{"formula": "Pt8Al", "sg": "I4/mmm", "case": "neutral Pt vacancy, Pt-rich", "xc": "r2SCAN", "defect formation energy [eV]": 0.7}
{"formula": "BaCuAgSn2", "sg": "I-4m2", "xc": "r2SCAN", "unscreened plasma energy of free electrons [eV]": 5.15, "least unscreened plasma energy over polarisations [eV]": 4.76, "lowest plasmon [eV]": 11.59, "sunlight absorbed by an opaque piece [%]": 46, "daylight through a 10 nm film [%]": 31, "width of hyperbolic range [eV]": 0.00}
{"formula": "NbS₂Br₂", "sg": "P1̄", "case": "conduction electrons", "xc": "r2SCAN+SOC", "highest power factor over relaxation time (300 K) [×10¹⁰ W/(m K² s)]": 9.1, "highest power factor over relaxation time (600 K) [×10¹⁰ W/(m K² s)]": 17, "highest power factor over relaxation time (900 K) [×10¹⁰ W/(m K² s)]": 21}
{"formula": "Ba3V2S8", "sg": "R-3m", "xc": "r2SCAN+rVV10", "elastic constant (C11) [GPa]": 66.0, "elastic constant (C12) [GPa]": 31.7, "elastic constant (C13) [GPa]": 27.4, "elastic constant (C33) [GPa]": 99.2, "elastic constant (C44) [GPa]": 17.6, "elastic constant (C14) [GPa]": 1.5}
{"formula": "SnZnBa₂S₅", "sg": "Cmc2₁", "xc": "r2SCAN+rVV10", "energy above hull [meV/atom]": 49, "cohesive energy [eV/atom]": 4.27, "density [g/cm³]": 4.53, "formation energy with spin-orbit coupling [eV/atom]": -1.493}
{"formula": "TeSe₂", "sg": "C2/m", "case": "uniaxially strained by +1% along [001]", "xc": "optPBE-vdW", "lowest optical phonon at the zone centre (negative if imaginary) [cm⁻¹]": -69.10}
{"formula": "Ag(111) on top of Cr₂AlC(0001)", "xc": "r2SCAN+rVV10", "work of separation [J/m²]": 3.45, "shortest distance across [Å]": 2.82, "contact potential [eV]": -0.151}
{"formula": "Ti4In5Al2", "sg": "P2/m", "xc": "r2SCAN", "resistivity times mean free path along worst axis [×10⁻¹⁶ Ω m²]": 130}